First-principles data

When Pb$_2$SSe (P4/mmm, tetragonal) is calculated with GGA-PBE, the unit cell volume is 114.5 Å³, the number of formula units Z is 1 and the volume per atom is 28.61 Å³.